First-principles data

With SevenNet-0 (machine-learned potential), we obtain for orthorhombic Tl2Ga2P2SbAs in Pmm2, No. 25 (remark: doubtful: it relaxed to a cell whose proportions differ from the given one's by over 8%) a volume of the unit cell (8 atoms) of 224.2 Å³.

Calculations on tetragonal Pb2NbSnO6 in P4/mmm, No. 123 with MACE-MPA-0 (machine-learned potential) yield a volume of the unit cell of 140.3 Å³ and a number of formula units Z of 1.

Calculations on tetragonal Mg2ZrTiIr2Zn2 in P-4m2, No. 115 with SevenNet-0 (machine-learned potential) yield a volume of the unit cell of 131.3 Å³ and a number of formula units Z of 1.

With r2SCAN+rVV10, we obtain for monoclinic K3InPa2Te6 in C2/m, No. 12 a volume of the unit cell (Z = 2) of 893.3 Å³ and a volume per atom of 37.22 Å³.

With PBEsol, we obtain for tetragonal TlTe in I4/mcm, No. 140 a volume of the unit cell (16 atoms) of 502.4 Å³.

With PET-OMAD-S (machine-learned potential), we obtain for tetragonal Ag2BrCl in P4/mmm, No. 123 a volume of the unit cell of 86.25 Å³, a number of formula units Z of 1 and a volume per atom of 21.56 Å³.

With PET-OMat-S (machine-learned potential), we obtain for trigonal Co2NiIn3 in P-3m1, No. 164 a volume of the unit cell of 92.52 Å³ and a number of atoms in the cell of 6.

Calculations on tetragonal LaIn7 in P4/mmm, No. 123 with r2SCAN yield a volume of the unit cell (Z = 1) of 213.8 Å³.

With r2SCAN+rVV10, we obtain for tetragonal VNi4S4 in I-42m, No. 121 a volume of the unit cell of 268.1 Å³, a number of formula units Z of 2 and a volume per atom of 14.89 Å³.

Calculations on Ag2SnBr6 in Fm-3m with r2SCAN yield a volume of the unit cell (36 atoms) of 1078 Å³.

Calculations on trigonal Ga3PSb2 in P3m1, No. 156 with GAM yield a volume of the unit cell (Z = 1) of 167.0 Å³.

With LDA, we obtain for Magnéli phase V4O7 a volume of the unit cell of 202.4 Å³ and a number of atoms in the cell of 22.

Calculations on CaCl2-type CaBr2 in Pnnm, No. 58 with r2SCAN0 yield a volume of the unit cell (6 atoms) of 198.0 Å³ and a volume per atom of 33.00 Å³.

Calculations on orthorhombic MnCr4Ir4 in Imm2, No. 44 with r2SCAN (remark: not the ground state; doubtful) yield a volume of the unit cell of 247.1 Å³ and a number of formula units Z of 2.

With r2SCAN, we obtain for hexagonal ZrReSi in P-62m, No. 189 a volume of the unit cell of 144.1 Å³, a number of formula units Z of 3 and a volume per atom of 16.01 Å³.

Calculations on tetragonal CaCu2GeSe4 in I-42m, No. 121 with HSE06 yield a volume of the unit cell of 389.3 Å³ and a number of formula units Z of 2.

Calculations on tetragonal TiMoCo4Ag2 in P-4m2, No. 115 with PBEsol yield a volume of the unit cell (8 atoms) of 101.8 Å³.

With r2SCAN, we obtain for tetragonal FePd2Au in P4/mmm, No. 123 a volume of the unit cell (Z = 1) of 60.20 Å³.

With PBE, we obtain for rhombohedral NaInSe2 in R-3m, No. 166 a volume of the unit cell (hexagonal axes) of 299.1 Å³, a number of formula units Z of 3 and a volume per atom of 24.92 Å³.

Calculations on HfZr2N2 in Immm with PBEsol yield a volume of the unit cell (Z = 2) of 140.9 Å³.

With SCAN+rVV10, we obtain for trigonal GaAl3AsSb3 in P3m1, No. 156 a volume of the unit cell of 220.8 Å³ and a number of formula units Z of 1.

Calculations on MgAl2GeN4 in Pmn21 with r2SCAN+rVV10 yield a volume of the unit cell (16 atoms) of 175.8 Å³.

With HSEsol, we obtain for tetragonal Ca10MgCd in I4/mmm, No. 139 a volume of the unit cell of 912.5 Å³ and a number of atoms in the cell of 24.

With PET-OMAD-S (machine-learned potential), we obtain for Au2SnBi2 in P21/m a volume of the unit cell of 256.9 Å³ and a number of formula units Z of 2.

Calculations on hexagonal BaIr2In6Ga3 in P6/mmm, No. 191 with r2SCAN yield a volume of the unit cell of 268.3 Å³, a number of formula units Z of 1 and a volume per atom of 22.36 Å³.

With r2SCAN, we obtain for monoclinic Al5NAs3Sb in Cm, No. 8 a volume of the unit cell of 438.0 Å³ and a number of atoms in the cell of 20.

Calculations on BaCaAuAg in Amm2 with PBEsol yield a volume of the unit cell of 233.3 Å³ and a number of formula units Z of 2.

With HSE06, we obtain for monoclinic Ag2CdSiS3Se in Cm, No. 8 a volume of the unit cell (16 atoms) of 372.6 Å³.

With HSE06, we obtain for trigonal MgAu2ZnAl in P3m1, No. 156 a volume of the unit cell of 91.07 Å³ and a number of atoms in the cell of 5.

With PET-OMat (a learned potential that was trained on PBE), at its own relaxed structure and not DFT's, we obtain for SrO2 in I4/mmm a volume of the unit cell (Z = 2) of 87.18 Å³.

Calculations on NiV2Se4 in P-1 with PBEsol yield a volume of the unit cell (7 atoms) of 114.8 Å³ and a volume per atom of 16.40 Å³.

Calculations on rhombohedral TiIrO3 in R-3, No. 148 with PBE yield a volume of the unit cell (hexagonal axes) of 328.4 Å³ and a number of atoms in the cell of 30.